{"formula": "Zr₂Ir", "sg": "I4/mcm", "xc": "DFT (r2SCAN)", "stiffness matrix element C11 [GPa]": 194, "stiffness matrix element C12 [GPa]": 172, "stiffness matrix element C13 [GPa]": 81.5, "stiffness matrix element C33 [GPa]": 215, "stiffness matrix element C44 [GPa]": 41.9, "stiffness matrix element C66 [GPa]": 28.3}
{"formula": "CrAs", "sg": "P6₃/mmc", "xc": "DFT (r2SCAN)", "stiffness matrix element C11 [GPa]": 183, "stiffness matrix element C12 [GPa]": 69.6, "stiffness matrix element C13 [GPa]": 69.8, "stiffness matrix element C33 [GPa]": 148, "stiffness matrix element C44 [GPa]": 98.8}
{"formula": "MnPdAu₄", "sg": "C2/m", "xc": "DFT (r2SCAN)", "remark": "elastically unstable", "stiffness matrix element C44 [GPa]": -12.4, "stiffness matrix element C55 [GPa]": 54.4, "stiffness matrix element C66 [GPa]": 44.7, "stiffness matrix element C15 [GPa]": -3.3, "stiffness matrix element C25 [GPa]": -0.2, "stiffness matrix element C35 [GPa]": -6.2}
{"formula": "In₂Ga₉Al", "sg": "P4/mmm", "xc": "DFT (r2SCAN)", "stiffness matrix element C11 [GPa]": 89.6, "stiffness matrix element C12 [GPa]": 54.5, "stiffness matrix element C13 [GPa]": 33.4, "stiffness matrix element C33 [GPa]": 67.5, "stiffness matrix element C44 [GPa]": 5.4, "stiffness matrix element C66 [GPa]": 18.0}
{"formula": "Mg₄Sb₂N", "sg": "I4/mmm", "xc": "DFT (r2SCAN)", "stiffness matrix element C11 [GPa]": 96.9, "stiffness matrix element C12 [GPa]": 58.4, "stiffness matrix element C13 [GPa]": 43.4, "stiffness matrix element C33 [GPa]": 121, "stiffness matrix element C44 [GPa]": 12.5, "stiffness matrix element C66 [GPa]": 54.2}
{"formula": "La₂Al₂Ge", "sg": "Cmcm", "xc": "DFT (r2SCAN)", "stiffness matrix element C11 [GPa]": 111, "stiffness matrix element C12 [GPa]": 33.0, "stiffness matrix element C13 [GPa]": 46.8, "stiffness matrix element C22 [GPa]": 143, "stiffness matrix element C23 [GPa]": 39.6, "stiffness matrix element C33 [GPa]": 112}
{"formula": "La₂CoCuAg", "sg": "P2₁/m", "xc": "DFT (r2SCAN)", "stiffness matrix element C46 [GPa]": 3.7}
{"formula": "C3H6ClN3O4", "sg": "Cmc21", "xc": "r2SCAN+rVV10", "stiffness matrix element C44 [GPa]": 13.0, "stiffness matrix element C55 [GPa]": 8.1, "stiffness matrix element C66 [GPa]": 12.8}
{"formula": "Ba₆RhPd", "sg": "C2/m", "xc": "r2SCAN+rVV10", "stiffness matrix element C46 [GPa]": -1.1}
{"formula": "Zr₁₀In₃Sb₃", "sg": "P-62m", "xc": "DFT (r2SCAN)", "stiffness matrix element C11 [GPa]": 194, "stiffness matrix element C12 [GPa]": 102, "stiffness matrix element C13 [GPa]": 46.3, "stiffness matrix element C33 [GPa]": 211, "stiffness matrix element C44 [GPa]": 51.3}
{"formula": "Se₂F", "sg": "P1", "xc": "r2SCAN+rVV10", "stiffness matrix element C44 [GPa]": 15.2, "stiffness matrix element C55 [GPa]": 21.1, "stiffness matrix element C66 [GPa]": 10.4, "stiffness matrix element C14 [GPa]": 1.5, "stiffness matrix element C15 [GPa]": 6.2, "stiffness matrix element C16 [GPa]": 0.2}
{"formula": "CaMgAl", "sg": "Amm2", "xc": "DFT (r2SCAN)", "stiffness matrix element C11 [GPa]": 97.9, "stiffness matrix element C12 [GPa]": 16.9, "stiffness matrix element C13 [GPa]": 16.4, "stiffness matrix element C22 [GPa]": 87.6, "stiffness matrix element C23 [GPa]": 23.2, "stiffness matrix element C33 [GPa]": 90.0}